With r²SCAN, we obtain for monoclinic BaCo₂NbN₃ (P2₁/m, No. 11) a unit-cell volume of 966.7 Å³ and a number of atoms in the cell of 70. Calculations on tetragonal MnFe₂Ni₂ (P4/mmm, No. 123) with PBE (remark: doubtful) yield a conventional cell volume (10 atoms) of 112.3 Å³. With PBEsol, we obtain for rhombohedral Ga₂CO (R3m, No. 160) a volume of the unit cell (hexagonal axes) of 148.0 Å³, a number of formula units Z of 3 and a volume per atom of 12.33 Å³. Calculations on monoclinic In(TeO₃)Cl (P2₁/c, No. 14) with r²SCAN+rVV10 yield a unit-cell volume (Z = 4) of 392.6 Å³ and a volume per atom of 16.36 Å³.